| formula | symmetry | theory | N(E) within ~0.2 eV of EF [states/eV per atom] |
|---|---|---|---|
| NiSr2Ge2 | C2/m, no. 12 | r²SCAN | 0.620 |